Simulation summary

1. murdochite-type Ni6MnO8 [Fm-3m, No. 225]: r2SCAN+U (remark: without LO-TO splitting) top zone-centre optical mode 598 1/cm
2. GaAs [P4_2/mnm, No. 136], +3.6% biaxial strain parallel to (001), zero out-of-plane strain: r2SCAN+D4 strain energy per atom 28.17 meV/atom, average in-plane normal stress (+ tensile, − compressive) 4.857 GPa